Calculated properties

Q: What does r²SCAN, quasi-harmonic to first order, at constant pressure, with the electrons' part, if any give for terbium metaborate (TbB3O6) (Ibam, orthorhombic)?
A: The CP (r²SCAN, T = 300 K) is 141 J/(mol K).

Q: What does r²SCAN+rVV10, quasi-harmonic to first order, at constant pressure, with the electrons' part, if any give for wurtzite-derived magnesium germanium nitride (MgGeN2)?
A: The CP (r²SCAN, T = 300 K) is 68.4 J/(mol K).

Task: estimate the r²SCAN, quasi-harmonic to first order, at constant pressure, with the electrons' part, if any result for GaTi3N2 (P63/mmc, hexagonal).
Answer: CP (r²SCAN, T = 300 K) 121.8 J/(mol K)

Q: What does r²SCAN, quasi-harmonic to first order, at constant pressure, with the electrons' part, if any give for CrGeO4 (I41md, tetragonal)?
A: The CP (r²SCAN, T = 300 K) is 106.2 J/(mol K).

Q: What does r²SCAN, quasi-harmonic to first order, at constant pressure, with the electrons' part, if any give for SrNb8O14 (Pbam, orthorhombic)?
A: The CP (r²SCAN, T = 300 K) is 451 J/(mol K).

Task: estimate the r²SCAN, quasi-harmonic to first order, at constant pressure, with the electrons' part, if any result for B2 nickel monoaluminide (NiAl) (Pm-3m, cubic).
Answer: CP (r²SCAN, T = 300 K) 45.8 J/(mol K)
Measurements on NiAl (Pm-3m) find a heat capacity of 10.984 cal/(mol K) (298 K).

Q: What does r²SCAN, quasi-harmonic to first order, at constant pressure, with the electrons' part, if any give for zinc blende cobalt(II) selenide (CoSe)?
A: The CP (r²SCAN, T = 300 K) is 46.8 J/(mol K).

Task: estimate the r²SCAN, quasi-harmonic to first order, at constant pressure, with the electrons' part, if any result for BeGaBO4 (I-4, tetragonal).
Answer: CP (r²SCAN, T = 300 K) 100.1 J/(mol K)

Task: estimate the r²SCAN, quasi-harmonic to first order, at constant pressure, with the electrons' part, if any result for Cu2SiSe2S (Cmc21).
Answer: CP (r²SCAN, T = 300 K) 138.6 J/(mol K)

Task: estimate the r²SCAN, quasi-harmonic to first order, at constant pressure, with the electrons' part, if any result for GdScO3 (Pnma).
Answer: CP (r²SCAN, T = 300 K) 101.0 J/(mol K)

Q: What does r²SCAN, quasi-harmonic to first order, at constant pressure, with the electrons' part, if any give for V6CoNi (Pm-3, cubic)?
A: The CP (r²SCAN, T = 300 K) is 188.0 J/(mol K).

Q: What does r²SCAN, quasi-harmonic to first order, at constant pressure, with the electrons' part, if any give for MgBeO2 (I-42d)?
A: The CP (r²SCAN, T = 300 K) is 63.6 J/(mol K).

Q: What does r²SCAN, quasi-harmonic to first order, at constant pressure, with the electrons' part, if any give for orthorhombic calcium hafnate (CaHfO3)?
A: The CP (r²SCAN, T = 300 K) is 101.5 J/(mol K).

Task: estimate the r²SCAN, quasi-harmonic to first order, at constant pressure, with the electrons' part, if any result for lithium orthotitanate (Li4TiO4) (Cmcm, orthorhombic).
Answer: CP (r²SCAN, T = 300 K) 163.8 J/(mol K)

Q: What does r²SCAN, quasi-harmonic to first order, at constant pressure, with the electrons' part, if any give for aluminium arsenate (AlAsO4) (Cmmm, orthorhombic)?
A: The CP (r²SCAN, T = 300 K) is 97.8 J/(mol K).

Task: estimate the r²SCAN, quasi-harmonic to first order, at constant pressure, with the electrons' part, if any result for cobalt (Co) (Fm-3m, cubic).
Answer: CP (r²SCAN, T = 300 K) 23.6 J/(mol K)
Experimentally, Co (P63/mmc) has a heat capacity of 25.8 J/(mol K) (293 K).

Q: What does r²SCAN, quasi-harmonic to first order, at constant pressure, with the electrons' part, if any give for hexagonal FeInO3?
A: The CP (r²SCAN, T = 300 K) is 99.0 J/(mol K).

Q: What does r²SCAN, quasi-harmonic to first order, at constant pressure, with the electrons' part, if any give for Y3RuO6 (R-3)?
A: The CP (r²SCAN, T = 300 K) is 202 J/(mol K).

Q: What does r²SCAN, quasi-harmonic to first order, at constant pressure, with the electrons' part, if any give for La2InTe (Cmcm, orthorhombic)?
A: The CP (r²SCAN, T = 300 K) is 101.2 J/(mol K).

Q: What does r²SCAN, quasi-harmonic to first order, at constant pressure, with the electrons' part, if any give for NaSrCu (Cmcm, orthorhombic)?
A: The CP (r²SCAN, T = 300 K) is 76.2 J/(mol K).

Task: estimate the r²SCAN+rVV10, quasi-harmonic to first order, at constant pressure, with the electrons' part, if any result for Ta3Se2 (I4/mmm, tetragonal).
Answer: CP (r²SCAN, T = 300 K) 121.5 J/(mol K)

Q: What does r²SCAN, quasi-harmonic to first order, at constant pressure, with the electrons' part, if any give for LuCuO2 (R-3m)?
A: The CP (r²SCAN, T = 300 K) is 81.6 J/(mol K).

Q: What does r²SCAN+rVV10, quasi-harmonic to first order, at constant pressure, with the electrons' part, if any give for Ge3As2P (C2/m, monoclinic)?
A: The CP (r²SCAN, T = 300 K) is 136.8 J/(mol K).

Q: What does r²SCAN, quasi-harmonic to first order, at constant pressure, with the electrons' part, if any give for Si2ON2 (Cmc21)?
A: The CP (r²SCAN, T = 300 K) is 68.0 J/(mol K).

Q: What does r²SCAN, quasi-harmonic to first order, at constant pressure, with the electrons' part, if any give for ScHf2N3 (Immm, orthorhombic)?
A: The CP (r²SCAN, T = 300 K) is 119.4 J/(mol K).

Task: estimate the r²SCAN, quasi-harmonic to first order, at constant pressure, with the electrons' part, if any result for Cu2MgHfO4 (P2/m, monoclinic).
Answer: CP (r²SCAN, T = 300 K) 157.6 J/(mol K)

Task: estimate the r²SCAN, quasi-harmonic to first order, at constant pressure, with the electrons' part, if any result for Ti5CN4 (R-3m, rhombohedral).
Answer: CP (r²SCAN, T = 300 K) 187 J/(mol K)

Task: estimate the r²SCAN, quasi-harmonic to first order, at constant pressure, with the electrons' part, if any result for BiGaO3 (Pcca, orthorhombic).
Answer: CP (r²SCAN, T = 300 K) 100.0 J/(mol K)

Q: What does r²SCAN, quasi-harmonic to first order, at constant pressure, with the electrons' part, if any give for antiperovskite Co3SnC (Pm-3m, cubic)?
A: The CP (r²SCAN, T = 300 K) is 110.0 J/(mol K).

Q: What does r²SCAN, quasi-harmonic to first order, at constant pressure, with the electrons' part, if any give for La2Ga2Pb3 (C2/m, monoclinic)?
A: The CP (r²SCAN, T = 300 K) is 177.8 J/(mol K).

Q: What does r²SCAN, quasi-harmonic to first order, at constant pressure, with the electrons' part, if any give for BeB2O4 (Cc, monoclinic)?
A: The CP (r²SCAN, T = 300 K) is 80.5 J/(mol K).

Task: estimate the r²SCAN, quasi-harmonic to first order, at constant pressure, with the electrons' part, if any result for Zr3O (R32, rhombohedral).
Answer: CP (r²SCAN, T = 300 K) 91.2 J/(mol K)